Simulation summary

| formula | space group | theory | result |
|---|---|---|---|
| La3Ge3Cl2 | C2/m | r2SCAN+rVV10 | E_form -1.62 eV per atom |
| Ba2Sr2Sn3Si | Imm2 | PBEsol | mass density 5.07 g/cm3; total DOS at the Fermi energy 0.36 per eV per atom |